{"formula": "Sc-Nb compound Sc5Nb", "sg": "Cmmm", "xc": "r²SCAN", "shear modulus [GPa]": 27.7, "Young's modulus [GPa]": 72.6, "Poisson ratio": 0.31, "density [g/cm³]": 3.78, "hydrostatic bulk modulus [GPa]": 64.4, "universal anisotropy index": 1.4}
{"formula": "ScAl3", "sg": "P63/mmc", "case": "(10-11) surface, ending in half a plane of Al over half a plane of Sc and ScAl3 and, on the other side, ending in half a plane of Sc over half a plane of Al and 2 Al", "xc": "r²SCAN", "mean surface energy [J/m²]": 1.46, "mean tensile surface stress averaged over directions [N/m]": 1.6}
{"formula": "BaCaBe4N4", "sg": "P4/nbm", "xc": "HSE06", "calculated band gap [eV]": 2.70}
{"formula": "Bi6ZnO16S2", "sg": "C2", "xc": "r2SCAN shifted to the HSE06 gap + SOC", "refractive index at long wavelengths": 2.10, "electronic permittivity": 4.43, "refractive index at 589 nm": 2.17, "birefringence at long wavelengths": 0.131, "birefringence at 589 nm": 0.150, "Abbe number": 23}
{"formula": "francium cerium chloride (Fr2CeCl6)", "sg": "P-3m1", "xc": "r2SCAN+U", "mean Bader charge (Fr) [e]": 0.90, "mean Bader charge (Ce) [e]": 2.23, "mean Bader charge (Cl) [e]": -0.67}
{"formula": "niobium tungsten boride (Nb2WB6)", "sg": "R-3m", "xc": "LDA", "density of states within about 0.2 eV of the Fermi level [states/eV per atom]": 0.395}
{"formula": "ZnTe (110) grown on TiPtGe (110), fit 2", "xc": "r2SCAN+rVV10 with HSE06 band edges", "valence offset (film less substrate) [eV]": -0.561, "conduction offset (film less substrate) [eV]": -0.0317}
{"formula": "Sc-Co-Ni compound Sc3Co7Ni2", "sg": "R-3m", "xc": "r²SCAN", "nearest neighbours (Co–Co) [Å]": 2.38, "nearest neighbours (Co–Ni) [Å]": 2.42, "nearest neighbours (Sc–Co) [Å]": 2.76, "nearest neighbours (Sc–Ni) [Å]": 2.76}